Computed values

| formula | space group | method | remark | result | lab value |
|---|---|---|---|---|---|
| hexagonal Sc3IrPd2Al3 | P-62m | r²SCAN | - | energy above hull 34 meV/atom; cohesive energy 5.17 eV/atom; states at Fermi level 0.61 per eV per atom; unenhanced Sommerfeld coefficient 12.96 mJ/(mol K²); density 6.53 g/cm³; formation energy with spin-orbit coupling -0.925 eV/atom | - |
| tetragonal Co4AuGa5 | P4/mmm | r²SCAN | - | energy above hull 61 meV/atom; cohesive energy 3.79 eV/atom; states at Fermi level 0.30 per eV per atom; unenhanced Sommerfeld coefficient 7.2 mJ/(mol K²); density 10.24 g/cm³; formation energy with spin-orbit coupling -0.135 eV/atom | - |
| monoclinic TiAsSe4 | C2/m | r2SCAN+rVV10 | - | energy above hull 73 meV/atom; cohesive energy 3.77 eV/atom; states at Fermi level 0.46 per eV per atom; unenhanced Sommerfeld coefficient 6.54 mJ/(mol K²); density 5.30 g/cm³ | - |
| monoclinic Na2VS2F | C2/m | PBEsol+DMFT | - | electronic heat capacity coefficient γ 11.850 mJ/(mol K²) | - |
| SmTaO4 | P2/c | r²SCAN | - | isochoric heat capacity (50 K) 19.2 J/(mol K); isochoric heat capacity (100 K) 49.8 J/(mol K); isochoric heat capacity (200 K) 91.8 J/(mol K); isochoric heat capacity (298 K) 114.0 J/(mol K); isochoric heat capacity (600 K) 138.6 J/(mol K); isochoric heat capacity (1000 K) 145.2 J/(mol K) | - |
| rhombohedral TaVCrC2 | R3m | PBEsol+DMFT | - | electronic heat capacity coefficient γ 10.595 mJ/(mol K²) | - |
| cubic Mn3Co8Si5 | Pm-3m | a learned potential, harmonic, at constant volume, without any electrons' part, on a structure that the potential relaxed and DFT didn't | - | harmonic heat capacity at 298 K by a learned potential 350 J/(mol K) | - |
| tetragonal ordered Hf0.5Zr0.5Cu | P4mm | r2SCAN, quasi-harmonic to first order, at constant pressure, with the electrons' part, if any | - | heat capacity at constant pressure at 300 K by r2SCAN 49.4 J/(mol K) | - |
| tetragonal Ca5Al3 | I4/mcm | r²SCAN | - | energy above hull 33 meV/atom; cohesive energy 2.85 eV/atom; states at Fermi level 0.59 per eV per atom; unenhanced Sommerfeld coefficient 11.12 mJ/(mol K²); density 1.87 g/cm³ | - |
| rhombohedral Sb2Se3 | R-3m | r2SCAN+rVV10 | - | vibrational entropy (50 K) 40.5 J/(mol K); vibrational entropy (100 K) 99.5 J/(mol K); vibrational entropy (200 K) 176.5 J/(mol K); vibrational entropy (298 K) 224.5 J/(mol K); vibrational entropy (600 K) 310.5 J/(mol K); vibrational entropy (1000 K) 374.0 J/(mol K) | Sb2Se3 (orthorhombic, Pnma): standard entropy 212.1 J/(mol K) (298 K) |
| V6AgAu | Pm-3 | PBEsol+DMFT | - | electronic heat capacity coefficient γ 75.224 mJ/(mol K²) | - |
| W5Nb3 | Pm | PBEsol+DMFT | - | electronic heat capacity coefficient γ 15.544 mJ/(mol K²) | - |
| MoCo4Pt | F-43m | PBEsol+DMFT | - | electronic heat capacity coefficient γ 50.988 mJ/(mol K²) | - |
| melt-quenched amorphous Si–Al–O–N (29.6 at.% Si, 7.9 at.% Al, 45.7 at.% O and 16.9 at.% N) | - | r2SCAN+rVV10 | a learned potential made the glass | vibrational entropy at 300 K 1.53 k_B per atom; zero-point energy 104 meV/atom | - |
| trigonal BaCaZn2Ge2 | P-3m1 | r²SCAN | - | energy above hull 0.0 meV/atom; cohesive energy 3.08 eV/atom; states at Fermi level 0.16 per eV per atom; unenhanced Sommerfeld coefficient 2.22 mJ/(mol K²); density 5.15 g/cm³ | - |
| tetragonal Ni5SnS | P4/mmm | r²SCAN | - | energy above hull 38 meV/atom; cohesive energy 4.40 eV/atom; states at Fermi level 0.63 per eV per atom; unenhanced Sommerfeld coefficient 10.43 mJ/(mol K²); density 8.63 g/cm³; formation energy with spin-orbit coupling -0.192 eV/atom | - |